At the HSE06 level, In2CuS3I [P1] shows a volume of the conventional unit cell (Z = 1) of 191.0 Å³ and a volume per atom of 27.28 Å³.